Simulation summary

vdW-DF2 predicts that orthorhombic perovskite calcium zirconate has an elastic constant C33 of 245 GPa, an elastic constant C44 of 77.6 GPa and an elastic constant C66 of 85.7 GPa.